Within r2SCAN, V₄FeRh in P4/mmm, no. 123 is found to have a states at the Fermi level per eV per atom of its element (V 3d) of 0.87, a states at the Fermi level per eV per atom of its element (Fe 3d) of 0.23 and a states at the Fermi level per eV per atom of its element (Rh 4d) of 0.42.
Mg₄ZrPt₅ in P4/mmm, no. 123 was studied in r2SCAN, where its states at the Fermi level per eV per atom of its element (Zr 4d) equals 1.13 and its states at the Fermi level per eV per atom of its element (Pt 5d) equals 0.18.
Hf₃NiRh₂InAl₂ in Amm2, no. 38 was studied in r2SCAN, where its states at the Fermi level per eV per atom of its element (Hf 5d) equals 0.52, its states at the Fermi level per eV per atom of its element (Ni 3d) equals 0.38, its states at the Fermi level per eV per atom of its element (Rh 4d) equals 0.42, its states at the Fermi level per eV per atom of its element (In 5s) equals 0.018, its states at the Fermi level per eV per atom of its element (In 5p) equals 0.37 and its states at the Fermi level per eV per atom of its element (Al 3p) equals 0.35.
Sr₂IrAu₃Sn₄ in P-4m2, no. 115 was studied in r2SCAN, where its states at the Fermi level per eV per atom of its element (Sr 4d) equals 0.42, its states at the Fermi level per eV per atom of its element (Ir 5d) equals 1.00, its states at the Fermi level per eV per atom of its element (Au 5d) equals 0.11, its states at the Fermi level per eV per atom of its element (Sn 5s) equals 0.084 and its states at the Fermi level per eV per atom of its element (Sn 5p) equals 0.46.
MgAg₂In in P6₃/mmc, no. 194 was studied in r2SCAN, where its states at the Fermi level per eV per atom of its element (Ag 4d) equals 0.034, its states at the Fermi level per eV per atom of its element (In 5s) equals 0.043 and its states at the Fermi level per eV per atom of its element (In 5p) equals 0.46.
Within r2SCAN, NbGe in P2₁3, no. 198 is found to have a states at the Fermi level per eV per atom of its element (Nb 4d) of 0.58, a states at the Fermi level per eV per atom of its element (Ge 4s) of 0.013 and a states at the Fermi level per eV per atom of its element (Ge 4p) of 0.15.
Pr₅Rh₄Sn₁₀ in P4/mbm, no. 127 was studied in r2SCAN, where its states at the Fermi level per eV per atom of its element (Pr 5d) equals 0.63, its states at the Fermi level per eV per atom of its element (Rh 4d) equals 0.49, its states at the Fermi level per eV per atom of its element (Sn 5s) equals 0.038 and its states at the Fermi level per eV per atom of its element (Sn 5p) equals 0.28.
TiPdPtCu in F-43m, no. 216 was studied in r2SCAN, where its states at the Fermi level per eV per atom of its element (Ti 3d) equals 1.09, its states at the Fermi level per eV per atom of its element (Pd 4d) equals 0.30, its states at the Fermi level per eV per atom of its element (Pt 5d) equals 0.27 and its states at the Fermi level per eV per atom of its element (Cu 3d) equals 0.092.
La₃AuGa₃Ge₂ in P-62m, no. 189 was studied in r2SCAN, where its states at the Fermi level per eV per atom of its element (Ge 4p) equals 0.29.
Within r2SCAN, Y₃TaRu₄ in P4/mmm, no. 123 is found to have a states at the Fermi level per eV per atom of its element (Y 4d) of 0.24, a states at the Fermi level per eV per atom of its element (Ta 5d) of 0.17 and a states at the Fermi level per eV per atom of its element (Ru 4d) of 0.31.
Ba4AsSe3 in I4/mmm was studied in r²SCAN+rVV10, where its states at the Fermi level per eV per atom of its element (Ba 5d) equals 0.079, its states at the Fermi level per eV per atom of its element (As 4s) equals 0.005, its states at the Fermi level per eV per atom of its element (As 4p) equals 1.42 and its states at the Fermi level per eV per atom of its element (Se 4p) equals 0.10.
Within r2SCAN, ordered Hf₁.₅Zr₀.₅Al in Fmm2, no. 42 is found to have a states at the Fermi level per eV per atom of its element (Hf 5d) of 0.98, a states at the Fermi level per eV per atom of its element (Zr 4d) of 0.95 and a states at the Fermi level per eV per atom of its element (Al 3p) of 0.46.
V5W3 in Cmmm was studied in r2SCAN, where its states at the Fermi level per eV per atom of its element (V 3d) equals 1.22 and its states at the Fermi level per eV per atom of its element (W 5d) equals 0.45.
Within r2SCAN, CoPd₂Ag in R-3m, no. 166 is found to have a states at the Fermi level per eV per atom of its element (Co 3d) of 1.43, a states at the Fermi level per eV per atom of its element (Pd 4d) of 0.58 and a states at the Fermi level per eV per atom of its element (Ag 4d) of 0.041.
Fe₄CoAl in P4/mmm, no. 123 was studied in r2SCAN, where its states at the Fermi level per eV per atom of its element (Fe 3d) equals 0.60, its states at the Fermi level per eV per atom of its element (Co 3d) equals 0.45 and its states at the Fermi level per eV per atom of its element (Al 3p) equals 0.19.
Within r2SCAN, MnRhPd₆ in C2/m, no. 12 is found to have a states at the Fermi level per eV per atom of its element (Mn 3d) of 0.18, a states at the Fermi level per eV per atom of its element (Rh 4d) of 1.76 and a states at the Fermi level per eV per atom of its element (Pd 4d) of 0.85.
Within r2SCAN, Hf6MoPt in I4/mmm is found to have a states at the Fermi level per eV per atom of its element (Hf 5d) of 0.96, a states at the Fermi level per eV per atom of its element (Mo 4d) of 0.89 and a states at the Fermi level per eV per atom of its element (Pt 5d) of 0.35.
LiY₂AlO in P4/mmm, no. 123 was studied in r2SCAN, where its states at the Fermi level per eV per atom of its element (Y 4d) equals 0.31, its states at the Fermi level per eV per atom of its element (Al 3p) equals 0.14 and its states at the Fermi level per eV per atom of its element (O 2p) equals 0.005.
Within r2SCAN, Ba2PdZnAl6 in R-3m is found to have a states at the Fermi level per eV per atom of its element (Ba 5d) of 0.36, a states at the Fermi level per eV per atom of its element (Pd 4d) of 0.090, a states at the Fermi level per eV per atom of its element (Zn 3d) of 0.016 and a states at the Fermi level per eV per atom of its element (Al 3p) of 0.25.
Within r2SCAN, CrMo₂S₄ in C2/c, no. 15 is found to have a states at the Fermi level per eV per atom of its element (Cr 3d) of 0.52, a states at the Fermi level per eV per atom of its element (Mo 4d) of 0.21 and a states at the Fermi level per eV per atom of its element (S 3p) of 0.066.
Within r2SCAN, Ba2Mg12Ag7 in P-6 is found to have a states at the Fermi level per eV per atom of its element (Ba 5d) of 0.92 and a states at the Fermi level per eV per atom of its element (Ag 4d) of 0.023.
Y₂CoRh in P4/mmm, no. 123 was studied in r2SCAN, where its states at the Fermi level per eV per atom of its element (Y 4d) equals 0.29, its states at the Fermi level per eV per atom of its element (Co 3d) equals 0.19 and its states at the Fermi level per eV per atom of its element (Rh 4d) equals 0.32.
Within r2SCAN, LaNi₂P₂ in I4/mmm, no. 139 is found to have a states at the Fermi level per eV per atom of its element (La 5d) of 0.54, a states at the Fermi level per eV per atom of its element (La 4f) of 0.13, a states at the Fermi level per eV per atom of its element (Ni 3d) of 0.66 and a states at the Fermi level per eV per atom of its element (P 3p) of 0.42.
Sc₃ZrO in P4/mmm, no. 123 was studied in r2SCAN, where its states at the Fermi level per eV per atom of its element (Sc 3d) equals 1.10, its states at the Fermi level per eV per atom of its element (Zr 4d) equals 1.21 and its states at the Fermi level per eV per atom of its element (O 2p) equals 0.044.